DFT results

Compound; Space group; Functional; Result
trigonal CaI2·6H2O; P321; r2SCAN+rVV10 shifted to the HSE06 gap; "RI (long-wavelength limit) 1.70; electronic contribution to the dielectric constant 2.90; real part of the complex refractive index at 589 nm 1.73; optical anisotropy Δn in the long-wavelength limit 0.054; refractive-index anisotropy at 589 nm 0.055; Abbe value 33"
BaTeSe3; P21/m; r2SCAN+rVV10 shifted to the HSE06 gap; "RI (long-wavelength limit) 2.78; electronic contribution to the dielectric constant 7.72; real part of the complex refractive index at 589 nm 3.46; optical anisotropy Δn in the long-wavelength limit 0.568; refractive-index anisotropy at 589 nm 1.256; direct-transition absorption onset at α = 1 × 10⁴ cm⁻¹ 1.94 eV"
C12H8CuI2N2O4; P21/c; r2SCAN+rVV10 shifted to the HSE06 gap; "RI (long-wavelength limit) 1.80; electronic contribution to the dielectric constant 3.25; real part of the complex refractive index at 589 nm 1.85; optical anisotropy Δn in the long-wavelength limit 0.302; refractive-index anisotropy at 589 nm 0.341; Abbe value 23"
rhombohedral KZn(BH4)3; R3; r2SCAN shifted to the HSE06 gap; "RI (long-wavelength limit) 1.52; electronic contribution to the dielectric constant 2.31; real part of the complex refractive index at 589 nm 1.54; optical anisotropy Δn in the long-wavelength limit 0.047; refractive-index anisotropy at 589 nm 0.051; Abbe value 48"
trigonal InPuSnBr6; P-31c; r2SCAN+rVV10 shifted to the HSE06 gap; "RI (long-wavelength limit) 2.02; electronic contribution to the dielectric constant 4.07; real part of the complex refractive index at 589 nm 2.10; optical anisotropy Δn in the long-wavelength limit 0.051; refractive-index anisotropy at 589 nm 0.056; direct-transition absorption onset at α = 1 × 10⁴ cm⁻¹ 2.64 eV"
Hg2SeO2F2; P2/c; r2SCAN+rVV10 shifted to the HSE06 gap; "RI (long-wavelength limit) 2.03; electronic contribution to the dielectric constant 4.11; real part of the complex refractive index at 589 nm 2.09; optical anisotropy Δn in the long-wavelength limit 0.378; refractive-index anisotropy at 589 nm 0.437; Abbe value 21"
Ba4LaTiNb3O15; P3m1; r2SCAN shifted to the HSE06 gap; "RI (long-wavelength limit) 2.19; electronic contribution to the dielectric constant 4.78; real part of the complex refractive index at 589 nm 2.25; optical anisotropy Δn in the long-wavelength limit 0.068; refractive-index anisotropy at 589 nm 0.074; Abbe value 26"
trigonal KNaIrCl6; P-31c; r2SCAN+rVV10 shifted to the HSE06 gap; "RI (long-wavelength limit) 1.96; electronic contribution to the dielectric constant 3.86; real part of the complex refractive index at 589 nm 1.81; optical anisotropy Δn in the long-wavelength limit 0.058; refractive-index anisotropy at 589 nm 0.078; direct-transition absorption onset at α = 1 × 10⁴ cm⁻¹ 1.44 eV"